{"formula": "Cu4Au", "sg": "C2/m", "xc": "r2SCAN meta-GGA", "electrons per atom (filled shells, Cu 3d)": 9.8, "band centre from the Fermi level (filled shells, Cu 3d) [eV]": -2.83, "electrons per atom (filled shells, Au 5d)": 9.7, "band centre from the Fermi level (filled shells, Au 5d) [eV]": -5.19}
{"formula": "Rh₄PtZn₂Sn", "sg": "P4/mmm, No. 123", "xc": "r2SCAN meta-GGA", "electrons per atom (filled shells, Rh 4d)": 8.5, "band centre from the Fermi level (filled shells, Rh 4d) [eV]": -2.49, "electrons per atom (filled shells, Pt 5d)": 8.9, "band centre from the Fermi level (filled shells, Pt 5d) [eV]": -3.43, "electrons per atom (filled shells, Zn 3d)": 10, "band centre from the Fermi level (filled shells, Zn 3d) [eV]": -7.24}
{"formula": "TiNiIrGa", "sg": "I-4m2, No. 119", "xc": "r2SCAN meta-GGA", "electrons per atom (filled shells, Ga 4s)": 1.2, "band centre from the Fermi level (filled shells, Ga 4s) [eV]": -7.94, "electrons per atom (filled shells, Ga 4p)": 2.6, "band centre from the Fermi level (filled shells, Ga 4p) [eV]": -4.16}
{"formula": "copper(I) dichromate", "sg": "Fdd2, No. 43", "xc": "r2SCAN+U", "electrons per atom (filled shells, Cu 3d)": 9.2, "band centre from the valence band top (filled shells, Cu 3d) [eV]": -3.85, "electrons per atom (filled shells, Cr 3d)": 3.9, "band centre from the valence band top (filled shells, Cr 3d) [eV]": -4.71, "electrons per atom (filled shells, O 2p)": 4.8, "band centre from the valence band top (filled shells, O 2p) [eV]": -4.17}
{"formula": "C₃₀H₃₆N₂O₂", "sg": "P-1, No. 2", "xc": "r2SCAN+rVV10", "electrons per atom (filled shells, C 2p)": 2.9, "band centre from the valence band top (filled shells, C 2p) [eV]": -4.71, "electrons per atom (filled shells, H 1s)": 0.7, "band centre from the valence band top (filled shells, H 1s) [eV]": -5.26, "electrons per atom (filled shells, O 2p)": 4.7, "band centre from the valence band top (filled shells, O 2p) [eV]": -3.40}
{"formula": "SrIr₂Si₂", "sg": "P4/nmm, No. 129", "xc": "r2SCAN meta-GGA", "electrons per atom (filled shells, Ir 5d)": 8.2, "band centre from the Fermi level (filled shells, Ir 5d) [eV]": -3.35, "electrons per atom (filled shells, Si 3p)": 2.8, "band centre from the Fermi level (filled shells, Si 3p) [eV]": -4.15}
{"formula": "BaRuCl6", "sg": "C2/c", "xc": "r2SCAN+rVV10", "electrons per atom (filled shells, Ba 5p)": 6.0, "band centre from the valence band top (filled shells, Ba 5p) [eV]": -11.69, "electrons per atom (filled shells, Ru 4d)": 6.3, "band centre from the valence band top (filled shells, Ru 4d) [eV]": -3.34, "electrons per atom (filled shells, Cl 3p)": 5.4, "band centre from the valence band top (filled shells, Cl 3p) [eV]": -2.70}
{"formula": "C₆H₂₀CuNiO₁₆", "sg": "P-1, No. 2", "xc": "r2SCAN+U+rVV10", "electrons per atom (filled shells, Cu 3d)": 9.2, "band centre from the valence band top (filled shells, Cu 3d) [eV]": -1.94, "electrons per atom (filled shells, Ni 3d)": 8.2, "band centre from the valence band top (filled shells, Ni 3d) [eV]": -3.03, "electrons per atom (filled shells, H 1s)": 0.4, "band centre from the valence band top (filled shells, H 1s) [eV]": -7.36}
{"formula": "NdPtSn", "sg": "P-62m, No. 189", "xc": "r2SCAN meta-GGA", "electrons per atom (filled shells, Nd 5d)": 2.2, "band centre from the Fermi level (filled shells, Nd 5d) [eV]": -2.85, "electrons per atom (filled shells, Pt 5d)": 9.0, "band centre from the Fermi level (filled shells, Pt 5d) [eV]": -3.67, "electrons per atom (filled shells, Sn 5s)": 1.4, "band centre from the Fermi level (filled shells, Sn 5s) [eV]": -7.96}
{"formula": "CuTaS2", "sg": "P63/mmc", "xc": "r2SCAN meta-GGA", "electrons per atom (filled shells, Cu 3d)": 9.7, "band centre from the Fermi level (filled shells, Cu 3d) [eV]": -2.97, "electrons per atom (filled shells, Ta 5d)": 4.1, "band centre from the Fermi level (filled shells, Ta 5d) [eV]": -3.54, "electrons per atom (filled shells, S 3p)": 4.6, "band centre from the Fermi level (filled shells, S 3p) [eV]": -4.91}
{"formula": "C₁₂H₁₆N₆O₆", "sg": "P2₁/c, No. 14", "xc": "r2SCAN+rVV10", "electrons per atom (filled shells, C 2p)": 2.6, "band centre from the valence band top (filled shells, C 2p) [eV]": -5.08, "electrons per atom (filled shells, H 1s)": 0.7, "band centre from the valence band top (filled shells, H 1s) [eV]": -5.43, "electrons per atom (filled shells, O 2p)": 4.4, "band centre from the valence band top (filled shells, O 2p) [eV]": -3.44}
{"formula": "HfPd8Sn2", "sg": "C2/m", "xc": "r2SCAN meta-GGA", "electrons per atom (filled shells, Sn 5p)": 2.6, "band centre from the Fermi level (filled shells, Sn 5p) [eV]": -3.85}